| Compound | Space group | System | Theory | Remark | Only stable charge [e] |
|---|---|---|---|---|---|
| zinc-blende GaAs | F-43m | S on As's site | HSE06 | shallow levels aren't counted | 1 |